Simulation summary

According to r2SCAN, the Ta$_3$Cr$_3$C (111) surface (space group Fd$\bar{3}$m) (terminated by 3 Cr over 3 Ta) has a work function of 4.5 eV.
At the r2SCAN level, the (001) surface of V3Mn2Ru (space group P4/mmm) (ending in V over Mn, V and Mn) shows a work function of 3.3 eV.